[DFT (LDA)] ErFeO3 [Pnma, orthorhombic] (remark: 4f moments left out): magnetic moment = 1.0 μB/formula unit
[r2SCAN+rVV10] Tl2Hg3Cd3Sn2As2Se12 [C2]: net magnetic moment per formula unit = 0.00 μB
[DFT (r2SCAN)] Ta2Ge [I4/mmm, tetragonal]: net moment per formula unit = 0.00 μB
[DFT (r2SCAN)] VPt7Ge2 [I4/mmm, tetragonal]: magnetic moment = 0.00 μB per formula unit
[r2SCAN+rVV10] ScZrCo2 [Cmmm, orthorhombic] (remark: another spin order may be lower): magnetic moment = 1.21 μB per formula unit
[r2SCAN+rVV10] Pb5Bi4Ge2Te13 [P1, triclinic]: net moment per formula unit = 0.00 μB
[LAK] PdFe [P-6m2, hexagonal] (remark: another spin order may be lower): total magnetic moment per formula unit = 3.32 μB
[r2SCAN+rVV10] Hg2OS [P2_1/c, monoclinic]: magnetic moment = 0.00 μB per formula unit
[DFT (r2SCAN)] AlAm3O6 [Cmc2_1, orthorhombic]: net moment = 18.0 μB per formula unit
[DFT (LDA)] SnReS2Se2 [P-3m1] (remark: another spin order may be lower): net magnetic moment per formula unit = 0.79 μB
[r2SCAN+rVV10] Ni2Pd4AgBi [P4/mmm, tetragonal] (remark: another spin order may be lower): total spin moment = 1.42 μB/formula unit
[HSEsol] SrCu2P4 [I4/mmm, tetragonal]: magnetic moment per formula unit = 0.00 μB
[hybrid DFT (HSE06)] LiPr2O3H [Immm, orthorhombic] (remark: another spin order may be lower): magnetic moment = 4.00 μB/formula unit
[rMS-RPBEl] Fe2Ga2S5 [P-3m1, trigonal] (remark: not the ground state): total spin moment = 7.99 μB/formula unit
[DFT (r2SCAN)] Gd2LuPt2 [R-3, rhombohedral] (remark: the magnetic order is undecided): total spin moment = 15.29 μB per formula unit
[DFT (r2SCAN)] URh2GaGe [P4/nmm, tetragonal]: magnetic moment = 0.00 μB per formula unit
[DFT (r2SCAN)] CsCuSe3 [P-1, triclinic]: magnetic moment = 0.00 μB per formula unit
[r2SCAN+D3(BJ)-ATM] Cs2MoOF5 [I4mm] (remark: another spin order may be lower): total magnetic moment = 1.00 μB per formula unit
[DFT (r2SCAN)] Hf2VGa2 [P4/mbm, tetragonal]: total magnetic moment = 0.00 μB/formula unit
[DFT (r2SCAN)] BaPdAs2 [Cmcm, orthorhombic]: magnetic moment per formula unit = 0.00 μB
[r2SCAN+rVV10] HoNb4Se8 [P6_3/mmc, hexagonal] (remark: 4f moments left out; the magnetic order is undecided): net moment per formula unit = 0.53 μB
[DFT (r2SCAN)] Zr4GaC3 [P6_3/mmc, hexagonal]: magnetic moment per formula unit = 0.00 μB
[DFT (r2SCAN)] Cr2GaB [P6_3/mmc, hexagonal]: total spin moment = 0.00 μB/formula unit
[DFT (r2SCAN)] HfO2 [Pmn2_1, orthorhombic]: magnetic moment = 0.00 μB per formula unit
[r2SCAN+rVV10] Na2S·5H2O [Cmcm, orthorhombic]: net moment per formula unit = 0.00 μB
[DFT-PBE] Fe2AgCo [Cmmm, orthorhombic] (remark: another spin order may be lower): net moment per formula unit = 7.09 μB
[DFT (r2SCAN)] Ru3Ni2 [R-3m, rhombohedral] (remark: another spin order may be lower): magnetic moment = 1.43 μB per formula unit
[DFT (r2SCAN)] ZrSnTe [P4/nmm, tetragonal]: net moment per formula unit = 0.00 μB
[DFT (r2SCAN)] Ti2Nb5B [Cmcm]: total spin moment = 0.00 μB/formula unit
[MGGAC] HfZrVS6 [R3, rhombohedral] (remark: another spin order may be lower): net moment = 1.00 μB per formula unit
[DFT (r2SCAN)] LiCuSb [P4/nmm, tetragonal]: magnetic moment = 0.00 μB per formula unit
[DFT (r2SCAN)] Rb2Zr5Se6S2 [P-3m1, trigonal]: total spin moment per formula unit = 0.00 μB